Simulation summary

According to r2SCAN+SOC, orthorhombic In2Ga2P3As [#35] has a unit cell volume of 376.2 Å³, a number of formula units Z of 2 and a volume per atom of 23.51 Å³.
At the HSE06 level, Ga2SbAs [Cm] shows a volume of the unit cell of 627.3 Å³, a number of formula units Z of 6 and a volume per atom of 26.14 Å³.
According to PET-OMat-S (machine-learned potential), CsIrS2 [P63/mmc] has a unit-cell volume of 182.0 Å³ and a number of formula units Z of 2.
At the PET-OMat-S (machine-learned potential) level, MnNi2Bi [P4/mmm] shows a unit-cell volume of 60.39 Å³ and a number of formula units Z of 1.
According to r²SCAN, rhombohedral PdAl has a unit cell volume (hexagonal axes) of 1118 Å³ and a number of formula units Z of 39.
At the r²SCAN level, ceria (cerium dioxide) shows a unit cell volume (12 atoms) of 160.8 Å³.
According to SevenNet-l3i5 (machine-learned potential), rhombohedral MgLa2HfO6 [#148] has a cell volume (hexagonal axes, 30 atoms) of 399.7 Å³.
According to HSE06, rhombohedral Ba3Mg3SbAs2H3 [#146] has a conventional cell volume (hexagonal axes) of 843.9 Å³, a number of atoms in the cell of 36 and a volume per atom of 23.44 Å³.